Simulation summary

At the r2SCAN meta-GGA level, LiMnH<sub>3</sub> in Pmmn, no. 59 shows a unit cell volume (10 atoms) of 71.00 Å³.

According to r²SCAN+rVV10, Zn<sub>8</sub>In<sub>8</sub>Sb<sub>8</sub>HTe<sub>8</sub> in Cm, no. 8 has a unit cell volume (66 atoms) of 2005 Å³.

At the DFT (PBEsol) level, AuInAt<sub>4</sub> in I-4, no. 82 shows a cell volume of 497.5 Å³ and a number of atoms in the cell of 12.

According to r²SCAN+U, NaLiV<sub>2</sub>O<sub>4</sub> in Amm2, no. 38 has a unit cell volume of 157.4 Å³ and a number of formula units Z of 2.